{"compound": "tetragonal Pt2PdSc3", "space_group": "P4/mmm", "method": "r2SCAN meta-GGA", "intraband plasma frequency [eV]": 6.66, "√⟨v_F²⟩ [×10⁵ m/s]": 7.32, "ρ0 × λ [×10⁻¹⁶ Ω m²]": 8.32, "lowest free-carrier plasma energy [eV]": 6.66, "maximum Drude plasma frequency [eV]": 6.68, "figure of merit ρλ along the optimal transport axis [×10⁻¹⁶ Ω m²]": 8.28}
{"compound": "monoclinic PdNb2Se5", "space_group": "C2/m", "method": "r2SCAN meta-GGA", "intraband plasma frequency [eV]": 1.06, "√⟨v_F²⟩ [×10⁵ m/s]": 1.67, "ρ0 × λ [×10⁻¹⁶ Ω m²]": 85.7, "lowest free-carrier plasma energy [eV]": 0.87, "maximum Drude plasma frequency [eV]": 1.21, "figure of merit ρλ along the optimal transport axis [×10⁻¹⁶ Ω m²]": 69.7}
{"compound": "tetragonal Pt7TaSr2P3", "space_group": "I-4m2", "method": "r2SCAN meta-GGA", "intraband plasma frequency [eV]": 2.66, "√⟨v_F²⟩ [×10⁵ m/s]": 3.29, "ρ0 × λ [×10⁻¹⁶ Ω m²]": 26.2, "lowest free-carrier plasma energy [eV]": 1.94, "maximum Drude plasma frequency [eV]": 2.96, "figure of merit ρλ along the optimal transport axis [×10⁻¹⁶ Ω m²]": 21.9}
{"compound": "trigonal Hf6N", "space_group": "P-31c", "method": "r2SCAN meta-GGA", "intraband plasma frequency [eV]": 2.36, "√⟨v_F²⟩ [×10⁵ m/s]": 2.51, "ρ0 × λ [×10⁻¹⁶ Ω m²]": 24.3, "lowest free-carrier plasma energy [eV]": 2.01, "maximum Drude plasma frequency [eV]": 2.93, "figure of merit ρλ along the optimal transport axis [×10⁻¹⁶ Ω m²]": 15.8}
{"compound": "BaTa12S16", "space_group": "Cm", "method": "r2SCAN meta-GGA", "intraband plasma frequency [eV]": 1.37, "√⟨v_F²⟩ [×10⁵ m/s]": 3.52, "ρ0 × λ [×10⁻¹⁶ Ω m²]": 104, "lowest free-carrier plasma energy [eV]": 0.42, "maximum Drude plasma frequency [eV]": 2.28, "figure of merit ρλ along the optimal transport axis [×10⁻¹⁶ Ω m²]": 39.1}
{"compound": "hollandite-type Ru4KO8", "method": "r2SCAN meta-GGA", "intraband plasma frequency [eV]": 1.28, "√⟨v_F²⟩ [×10⁵ m/s]": 1.45, "ρ0 × λ [×10⁻¹⁶ Ω m²]": 50.8, "lowest free-carrier plasma energy [eV]": 0.38, "maximum Drude plasma frequency [eV]": 2.16, "figure of merit ρλ along the optimal transport axis [×10⁻¹⁶ Ω m²]": 18.1}
{"compound": "LaPdAl3", "space_group": "Pnma", "method": "r2SCAN meta-GGA", "intraband plasma frequency [eV]": 3.41, "√⟨v_F²⟩ [×10⁵ m/s]": 4.92, "ρ0 × λ [×10⁻¹⁶ Ω m²]": 21.8, "lowest free-carrier plasma energy [eV]": 2.24, "maximum Drude plasma frequency [eV]": 4.82, "figure of merit ρλ along the optimal transport axis [×10⁻¹⁶ Ω m²]": 10.8}
{"compound": "Fe4Rh3Ir", "space_group": "Pmmm", "method": "r2SCAN meta-GGA", "intraband plasma frequency [eV]": 5.22, "√⟨v_F²⟩ [×10⁵ m/s]": 4.14, "ρ0 × λ [×10⁻¹⁶ Ω m²]": 10.5, "lowest free-carrier plasma energy [eV]": 4.94, "maximum Drude plasma frequency [eV]": 5.54, "figure of merit ρλ along the optimal transport axis [×10⁻¹⁶ Ω m²]": 9.07}
{"compound": "cubic ZnRu2V", "space_group": "Fm-3m", "method": "r2SCAN meta-GGA", "intraband plasma frequency [eV]": 4.89, "√⟨v_F²⟩ [×10⁵ m/s]": 3.83, "ρ0 × λ [×10⁻¹⁶ Ω m²]": 8.55}
{"compound": "rhombohedral Rh6SrSe8", "space_group": "R-3", "method": "r2SCAN meta-GGA", "intraband plasma frequency [eV]": 1.50, "√⟨v_F²⟩ [×10⁵ m/s]": 2.10, "ρ0 × λ [×10⁻¹⁶ Ω m²]": 49.4, "lowest free-carrier plasma energy [eV]": 1.19, "maximum Drude plasma frequency [eV]": 1.63, "figure of merit ρλ along the optimal transport axis [×10⁻¹⁶ Ω m²]": 43.9}
{"compound": "orthorhombic PdRhNiHf", "space_group": "Pmmm", "method": "r2SCAN meta-GGA", "intraband plasma frequency [eV]": 4.14, "√⟨v_F²⟩ [×10⁵ m/s]": 4.02, "ρ0 × λ [×10⁻¹⁶ Ω m²]": 13.7, "lowest free-carrier plasma energy [eV]": 3.85, "maximum Drude plasma frequency [eV]": 4.35, "figure of merit ρλ along the optimal transport axis [×10⁻¹⁶ Ω m²]": 12.1}
{"compound": "orthorhombic Ag3Y2", "space_group": "Fdd2", "method": "r2SCAN meta-GGA", "intraband plasma frequency [eV]": 2.76, "√⟨v_F²⟩ [×10⁵ m/s]": 2.65, "ρ0 × λ [×10⁻¹⁶ Ω m²]": 18.8, "lowest free-carrier plasma energy [eV]": 2.60, "maximum Drude plasma frequency [eV]": 2.93, "figure of merit ρλ along the optimal transport axis [×10⁻¹⁶ Ω m²]": 16.3}
{"compound": "monoclinic Cu2Ca", "space_group": "C2/m", "method": "r2SCAN meta-GGA", "intraband plasma frequency [eV]": 5.15, "√⟨v_F²⟩ [×10⁵ m/s]": 6.56, "ρ0 × λ [×10⁻¹⁶ Ω m²]": 12.8, "lowest free-carrier plasma energy [eV]": 3.87, "maximum Drude plasma frequency [eV]": 5.71, "figure of merit ρλ along the optimal transport axis [×10⁻¹⁶ Ω m²]": 10.3}
{"compound": "LiLa2Rh4P3", "space_group": "P-4m2", "method": "r2SCAN meta-GGA", "intraband plasma frequency [eV]": 2.63, "√⟨v_F²⟩ [×10⁵ m/s]": 3.63, "ρ0 × λ [×10⁻¹⁶ Ω m²]": 28.6, "lowest free-carrier plasma energy [eV]": 1.71, "maximum Drude plasma frequency [eV]": 2.99, "figure of merit ρλ along the optimal transport axis [×10⁻¹⁶ Ω m²]": 22.3}
{"compound": "hexagonal Zr3Sc", "space_group": "P63/mmc", "method": "r2SCAN meta-GGA", "intraband plasma frequency [eV]": 3.13, "√⟨v_F²⟩ [×10⁵ m/s]": 3.49, "ρ0 × λ [×10⁻¹⁶ Ω m²]": 19.3, "lowest free-carrier plasma energy [eV]": 3.09, "maximum Drude plasma frequency [eV]": 3.20, "figure of merit ρλ along the optimal transport axis [×10⁻¹⁶ Ω m²]": 16.4}
{"compound": "monoclinic Ga2Au3Ca", "space_group": "C2/m", "method": "r2SCAN meta-GGA", "intraband plasma frequency [eV]": 3.81, "√⟨v_F²⟩ [×10⁵ m/s]": 5.97, "ρ0 × λ [×10⁻¹⁶ Ω m²]": 21.4, "lowest free-carrier plasma energy [eV]": 2.96, "maximum Drude plasma frequency [eV]": 4.58, "figure of merit ρλ along the optimal transport axis [×10⁻¹⁶ Ω m²]": 14.8}
{"compound": "tetragonal Ag2Pd9Hf", "space_group": "P4/mmm", "method": "r2SCAN meta-GGA", "intraband plasma frequency [eV]": 3.98, "√⟨v_F²⟩ [×10⁵ m/s]": 3.55, "ρ0 × λ [×10⁻¹⁶ Ω m²]": 13.9, "lowest free-carrier plasma energy [eV]": 3.97, "maximum Drude plasma frequency [eV]": 3.99, "figure of merit ρλ along the optimal transport axis [×10⁻¹⁶ Ω m²]": 12.8}
{"compound": "monoclinic IrMn5", "space_group": "C2/m", "method": "r2SCAN meta-GGA", "intraband plasma frequency [eV]": 3.57, "√⟨v_F²⟩ [×10⁵ m/s]": 3.41, "ρ0 × λ [×10⁻¹⁶ Ω m²]": 13.7, "lowest free-carrier plasma energy [eV]": 2.51, "maximum Drude plasma frequency [eV]": 4.69, "figure of merit ρλ along the optimal transport axis [×10⁻¹⁶ Ω m²]": 8.24}
{"compound": "tetragonal Sn2PdMgSr", "space_group": "P4/nmm", "method": "r2SCAN meta-GGA", "intraband plasma frequency [eV]": 4.27, "√⟨v_F²⟩ [×10⁵ m/s]": 6.61, "ρ0 × λ [×10⁻¹⁶ Ω m²]": 18.9, "lowest free-carrier plasma energy [eV]": 3.40, "maximum Drude plasma frequency [eV]": 4.64, "figure of merit ρλ along the optimal transport axis [×10⁻¹⁶ Ω m²]": 16.2}
{"compound": "TiMnGa2", "space_group": "P4/mmm", "method": "r2SCAN meta-GGA", "intraband plasma frequency [eV]": 4.29, "√⟨v_F²⟩ [×10⁵ m/s]": 4.15, "ρ0 × λ [×10⁻¹⁶ Ω m²]": 12.3, "lowest free-carrier plasma energy [eV]": 4.28, "maximum Drude plasma frequency [eV]": 4.31, "figure of merit ρλ along the optimal transport axis [×10⁻¹⁶ Ω m²]": 11.8}
{"compound": "monoclinic RuCoSb6", "space_group": "C2/m", "method": "r2SCAN meta-GGA", "intraband plasma frequency [eV]": 1.89, "√⟨v_F²⟩ [×10⁵ m/s]": 2.31, "ρ0 × λ [×10⁻¹⁶ Ω m²]": 36.8, "lowest free-carrier plasma energy [eV]": 1.72, "maximum Drude plasma frequency [eV]": 2.08, "figure of merit ρλ along the optimal transport axis [×10⁻¹⁶ Ω m²]": 32.3}
{"compound": "tetragonal Bi2U", "space_group": "P4/nmm", "method": "r²SCAN+rVV10", "intraband plasma frequency [eV]": 2.82, "√⟨v_F²⟩ [×10⁵ m/s]": 3.89, "ρ0 × λ [×10⁻¹⁶ Ω m²]": 28.0, "lowest free-carrier plasma energy [eV]": 1.40, "maximum Drude plasma frequency [eV]": 3.31, "figure of merit ρλ along the optimal transport axis [×10⁻¹⁶ Ω m²]": 20.8}
{"compound": "tetragonal Al5Cu2Hf", "space_group": "I4/mmm", "method": "r2SCAN meta-GGA", "intraband plasma frequency [eV]": 5.45, "√⟨v_F²⟩ [×10⁵ m/s]": 8.04, "ρ0 × λ [×10⁻¹⁶ Ω m²]": 14.6, "lowest free-carrier plasma energy [eV]": 3.90, "maximum Drude plasma frequency [eV]": 6.08, "figure of merit ρλ along the optimal transport axis [×10⁻¹⁶ Ω m²]": 12.2}
{"compound": "Pd5Sb", "space_group": "Cmmm", "method": "r2SCAN meta-GGA", "intraband plasma frequency [eV]": 4.54, "√⟨v_F²⟩ [×10⁵ m/s]": 4.75, "ρ0 × λ [×10⁻¹⁶ Ω m²]": 12.5, "lowest free-carrier plasma energy [eV]": 4.16, "maximum Drude plasma frequency [eV]": 4.99, "figure of merit ρλ along the optimal transport axis [×10⁻¹⁶ Ω m²]": 10.6}